{"formula": "tetragonal Ta₅Si₃", "xc": "r2SCAN", "plasma frequency [eV]": 3.94, "rms Fermi velocity [×10⁵ m/s]": 5.34, "resistivity times mean free path [×10⁻¹⁶ Ω m²]": 17.7, "lowest plasma frequency [eV]": 3.90, "highest plasma frequency [eV]": 4.02, "resistivity times mean free path along best axis [×10⁻¹⁶ Ω m²]": 16.9}
{"formula": "BaRhIn₃", "sg": "Pnma", "xc": "r2SCAN", "plasma frequency [eV]": 3.33, "rms Fermi velocity [×10⁵ m/s]": 4.71, "resistivity times mean free path [×10⁻¹⁶ Ω m²]": 22.0, "lowest plasma frequency [eV]": 2.89, "highest plasma frequency [eV]": 4.07, "resistivity times mean free path along best axis [×10⁻¹⁶ Ω m²]": 14.9}
{"formula": "Ca₂Pd₃PtGa₄", "sg": "P-4m2", "xc": "r2SCAN", "plasma frequency [eV]": 4.56, "rms Fermi velocity [×10⁵ m/s]": 5.54, "resistivity times mean free path [×10⁻¹⁶ Ω m²]": 14.1, "lowest plasma frequency [eV]": 4.04, "highest plasma frequency [eV]": 4.81, "resistivity times mean free path along best axis [×10⁻¹⁶ Ω m²]": 12.0}
{"formula": "ErSi₂", "sg": "I4₁/amd", "xc": "r2SCAN", "plasma frequency [eV]": 5.31, "rms Fermi velocity [×10⁵ m/s]": 7.63, "resistivity times mean free path [×10⁻¹⁶ Ω m²]": 13.9, "lowest plasma frequency [eV]": 4.52, "highest plasma frequency [eV]": 6.62, "resistivity times mean free path along best axis [×10⁻¹⁶ Ω m²]": 9.70}
{"formula": "BaZn₂AlSi", "sg": "Imm2", "xc": "r2SCAN", "plasma frequency [eV]": 3.91, "rms Fermi velocity [×10⁵ m/s]": 6.73, "resistivity times mean free path [×10⁻¹⁶ Ω m²]": 23.8, "lowest plasma frequency [eV]": 2.08, "highest plasma frequency [eV]": 4.68, "resistivity times mean free path along best axis [×10⁻¹⁶ Ω m²]": 16.6}
{"formula": "AuSnF", "sg": "C2", "xc": "r2SCAN", "plasma frequency [eV]": 3.85, "rms Fermi velocity [×10⁵ m/s]": 7.46, "resistivity times mean free path [×10⁻¹⁶ Ω m²]": 27.5, "lowest plasma frequency [eV]": 2.76, "highest plasma frequency [eV]": 4.31, "resistivity times mean free path along best axis [×10⁻¹⁶ Ω m²]": 23.9}
{"formula": "La₃Ga₂Al₉", "sg": "Immm", "xc": "r2SCAN", "plasma frequency [eV]": 3.93, "rms Fermi velocity [×10⁵ m/s]": 6.80, "resistivity times mean free path [×10⁻¹⁶ Ω m²]": 23.1, "lowest plasma frequency [eV]": 3.72, "highest plasma frequency [eV]": 4.05, "resistivity times mean free path along best axis [×10⁻¹⁶ Ω m²]": 21.5}
{"formula": "NaRe₂O₂Cl₆", "sg": "Immm", "xc": "r²SCAN+rVV10", "plasma frequency [eV]": 3.44, "rms Fermi velocity [×10⁵ m/s]": 6.67, "resistivity times mean free path [×10⁻¹⁶ Ω m²]": 28.3, "lowest plasma frequency [eV]": 0.10, "highest plasma frequency [eV]": 5.95, "resistivity times mean free path along best axis [×10⁻¹⁶ Ω m²]": 9.45}
{"formula": "RhPd₄Au", "sg": "C2/m", "xc": "r2SCAN", "plasma frequency [eV]": 5.09, "rms Fermi velocity [×10⁵ m/s]": 4.00, "resistivity times mean free path [×10⁻¹⁶ Ω m²]": 9.57, "lowest plasma frequency [eV]": 4.64, "highest plasma frequency [eV]": 5.54, "resistivity times mean free path along best axis [×10⁻¹⁶ Ω m²]": 7.96}
{"formula": "TiMnRhIr", "sg": "F-43m", "xc": "r2SCAN", "plasma frequency [eV]": 2.79, "rms Fermi velocity [×10⁵ m/s]": 4.57, "resistivity times mean free path [×10⁻¹⁶ Ω m²]": 31.9, "spin polarisation of current [%]": 34}
{"formula": "Y5Rh2Ag", "sg": "I4/mcm", "xc": "r2SCAN", "plasma frequency [eV]": 2.13, "rms Fermi velocity [×10⁵ m/s]": 2.65, "resistivity times mean free path [×10⁻¹⁶ Ω m²]": 30.7, "lowest plasma frequency [eV]": 2.08, "highest plasma frequency [eV]": 2.15, "resistivity times mean free path along best axis [×10⁻¹⁶ Ω m²]": 30.2}
{"formula": "MgMn₄Pd₅", "sg": "Pmmm", "xc": "r2SCAN", "plasma frequency [eV]": 2.99, "rms Fermi velocity [×10⁵ m/s]": 5.20, "resistivity times mean free path [×10⁻¹⁶ Ω m²]": 33.6, "lowest plasma frequency [eV]": 2.89, "highest plasma frequency [eV]": 3.16, "resistivity times mean free path along best axis [×10⁻¹⁶ Ω m²]": 24.8}
{"formula": "Sr₄MgRh", "sg": "C2/c", "xc": "r2SCAN", "plasma frequency [eV]": 2.48, "rms Fermi velocity [×10⁵ m/s]": 3.52, "resistivity times mean free path [×10⁻¹⁶ Ω m²]": 29.8, "lowest plasma frequency [eV]": 2.23, "highest plasma frequency [eV]": 2.70, "resistivity times mean free path along best axis [×10⁻¹⁶ Ω m²]": 25.4}
{"formula": "Ag₂SbTe", "sg": "Amm2", "xc": "r2SCAN", "plasma frequency [eV]": 5.61, "rms Fermi velocity [×10⁵ m/s]": 8.98, "resistivity times mean free path [×10⁻¹⁶ Ω m²]": 15.6, "lowest plasma frequency [eV]": 3.01, "highest plasma frequency [eV]": 8.20, "resistivity times mean free path along best axis [×10⁻¹⁶ Ω m²]": 8.62}
{"formula": "Ti₈Zn₂C₃N₃", "sg": "P-3m1", "xc": "r2SCAN", "plasma frequency [eV]": 3.01, "rms Fermi velocity [×10⁵ m/s]": 3.36, "resistivity times mean free path [×10⁻¹⁶ Ω m²]": 19.0, "lowest plasma frequency [eV]": 1.44, "highest plasma frequency [eV]": 3.55, "resistivity times mean free path along best axis [×10⁻¹⁶ Ω m²]": 13.9}
{"formula": "TaNb2Rh5", "sg": "Pbam", "xc": "r2SCAN", "plasma frequency [eV]": 3.33, "rms Fermi velocity [×10⁵ m/s]": 2.86, "resistivity times mean free path [×10⁻¹⁶ Ω m²]": 13.9, "lowest plasma frequency [eV]": 2.86, "highest plasma frequency [eV]": 3.83, "resistivity times mean free path along best axis [×10⁻¹⁶ Ω m²]": 10.7}
{"formula": "Mg8PdZn2", "sg": "C2/m", "xc": "r2SCAN", "plasma frequency [eV]": 5.99, "rms Fermi velocity [×10⁵ m/s]": 9.77, "resistivity times mean free path [×10⁻¹⁶ Ω m²]": 14.1, "lowest plasma frequency [eV]": 5.61, "highest plasma frequency [eV]": 6.41, "resistivity times mean free path along best axis [×10⁻¹⁶ Ω m²]": 12.1}
{"formula": "Sc₂Rh₃O₈", "sg": "C2/m", "xc": "r2SCAN", "plasma frequency [eV]": 0.85, "rms Fermi velocity [×10⁵ m/s]": 1.06, "resistivity times mean free path [×10⁻¹⁶ Ω m²]": 78.9, "lowest plasma frequency [eV]": 0.55, "highest plasma frequency [eV]": 1.05, "resistivity times mean free path along best axis [×10⁻¹⁶ Ω m²]": 59.8}
{"formula": "TaRhGe", "sg": "Pnma", "xc": "r2SCAN", "plasma frequency [eV]": 1.49, "rms Fermi velocity [×10⁵ m/s]": 2.72, "resistivity times mean free path [×10⁻¹⁶ Ω m²]": 64.7, "lowest plasma frequency [eV]": 1.33, "highest plasma frequency [eV]": 1.66, "resistivity times mean free path along best axis [×10⁻¹⁶ Ω m²]": 54.8}
{"formula": "ScZr₂", "sg": "P6/mmm", "xc": "r2SCAN", "plasma frequency [eV]": 3.86, "rms Fermi velocity [×10⁵ m/s]": 3.45, "resistivity times mean free path [×10⁻¹⁶ Ω m²]": 12.5, "lowest plasma frequency [eV]": 3.45, "highest plasma frequency [eV]": 4.58, "resistivity times mean free path along best axis [×10⁻¹⁶ Ω m²]": 10.7}
{"formula": "ZrNb₃Rh₆", "sg": "P2₁/m", "xc": "r2SCAN", "plasma frequency [eV]": 3.05, "rms Fermi velocity [×10⁵ m/s]": 2.89, "resistivity times mean free path [×10⁻¹⁶ Ω m²]": 17.3, "lowest plasma frequency [eV]": 2.43, "highest plasma frequency [eV]": 3.68, "resistivity times mean free path along best axis [×10⁻¹⁶ Ω m²]": 12.3}
{"formula": "HfTa₃C₂", "sg": "P-3m1", "xc": "r2SCAN", "plasma frequency [eV]": 3.03, "rms Fermi velocity [×10⁵ m/s]": 3.66, "resistivity times mean free path [×10⁻¹⁶ Ω m²]": 22.3, "lowest plasma frequency [eV]": 2.83, "highest plasma frequency [eV]": 3.38, "resistivity times mean free path along best axis [×10⁻¹⁶ Ω m²]": 17.9}
{"formula": "SrCa₂MgAg₄", "sg": "R-3m", "xc": "r2SCAN", "plasma frequency [eV]": 4.28, "rms Fermi velocity [×10⁵ m/s]": 5.67, "resistivity times mean free path [×10⁻¹⁶ Ω m²]": 16.9, "lowest plasma frequency [eV]": 4.06, "highest plasma frequency [eV]": 4.38, "resistivity times mean free path along best axis [×10⁻¹⁶ Ω m²]": 15.9}
{"formula": "NiSiAsP2", "sg": "Cm", "xc": "r2SCAN", "plasma frequency [eV]": 4.15, "rms Fermi velocity [×10⁵ m/s]": 6.21, "resistivity times mean free path [×10⁻¹⁶ Ω m²]": 18.8, "lowest plasma frequency [eV]": 3.80, "highest plasma frequency [eV]": 4.69, "resistivity times mean free path along best axis [×10⁻¹⁶ Ω m²]": 14.8}